Calculated properties

Formula, Symmetry, Case, Method, Remark, Formation energy [eV/atom], experimental value
Ga₂AlP₃, Cm, -, r2SCAN meta-GGA, -, -0.6, -
Ra₂CdAs₂, Cmc2₁, -, r²SCAN+rVV10, -, -1.0, -
chiolite Na₅Al₃F₁₄, -, -, HSE06+D3, -, -3.4, "formation enthalpy -7581.4 kJ/mol, or -3.5716 eV/atom (chiolite, single crystal, 298.15 K, solid-electrolyte emf)"
KNaZrCl₆, I-4, -, PET-MAD-S 1.6 (machine-learned potential), -, -2.2, -
CsRb₅H₆, C2/m, -, r²SCAN+rVV10, -, -0.3, -
CaZnOS, P63mc, -, DFT-LDA, doubtful: it includes the strain energy of another functional's geometry, -2.1, -
BiPSe₃, P2₁/m, -, PBEsol+D3(BJ), doubtful: it includes the strain energy of another functional's geometry, -0.1, -
CaLaTi₄Ir₆, I4/mmm, -, DFT-LDA, doubtful: it includes the strain energy of another functional's geometry, -0.7, -
Na₂Mg₂AsBi, P4mm, -, DFT-LDA, -, -0.5, -
ScNbZr₂Ti₄As₄, Amm2, -, r2SCAN meta-GGA, -, -1.0, -
Zr₈Sn, I4/mmm, -, r2SCAN meta-GGA, -, -0.2, -
Ti₃Zn₂Al, P4/mmm, -, SevenNet-0 (machine-learned potential), -, -0.3, -
TaMnCrS6, Cm, -, r2SCAN meta-GGA, doubtful: it includes the strain energy of another functional's geometry, -1.0, -
Li2Cd3O4, R-3m, -, r2SCAN meta-GGA, -, -1.5, -
Pt₄Rh₆LiAu, I4/mmm, -, MACE-MPA-0 (machine-learned potential), -, 0.0, -
cubic MnZrF₆, Fm-3m, -, TPSS, -, -3.3, -
Mg₂BeTa₆O₁₁, P3m1, -, r2SCAN meta-GGA, -, -2.6, -
RhIn₀.₅Mn₀.₅, Pm-3m, disordered solid solution, r2SCAN meta-GGA, -, -0.5, -
Ti₉SiO₂₀, I-4, -, r²SCANh, -, -3.3, -
Mg₃RhGa₂, Immm, -, optB86b-vdW, doubtful: it includes the strain energy of another functional's geometry, -0.3, -
antifluorite K2Se, Fm-3m, -, LAK, -, -1.3, "formation enthalpy -375 kJ/mol, or -1.3 eV/atom (cubic)"
NaLi₂Ba₃SbBi₂, Cm, -, SevenNet-l3i5 (machine-learned potential), -, -0.8, -
CuZnGe, F-43m, -, HSE06 hybrid DFT, -, 0.0, -
PbGe₁₁, C222, -, optB88-vdW, doubtful: it includes the strain energy of another functional's geometry, 0.1, -
β-HfB₂O₅, -, -, r2SCAN meta-GGA, -, -3.0, -
PdPtAgGa, I4/mmm, -, DFT (PBEsol), -, -0.4, -
K₃Ba₂F₈, Cmmm, -, r2SCAN meta-GGA, -, -3.2, -
SrCaHf₂O₆, P4₂/nmc, -, r2SCAN meta-GGA, -, -3.6, -
MgZn₇, Fm-3m, -, r2SCAN meta-GGA, -, 0.0, -
Sc₂Ni₆C, P4/mmm, -, r2SCAN meta-GGA, -, -0.3, -
Mo₉Ge, P2₁/m, -, r2SCAN meta-GGA, -, 0.0, -
AuSe, P4₂/mmc, treated as non-magnetic, r²SCAN+rVV10, -, 0.1, "AuSe (α, C2/m): formation enthalpy -1.9 kcal/mol (298 K)"